First-principles data

chalcopyrite ZnSiAs2
functional: G0W0 from r2SCAN
hole complexity factor (G0W0): 0.9
G₀W₀ quasiparticle hole mass in the direction of smallest mass: 0.29 m0
maximum directional hole effective mass (G₀W₀): 0.41 m0
assured p-type complexity factor calculated with G0W0: 0.9
assured hole DOS mass m_dh from single-shot GW: 0.33 m0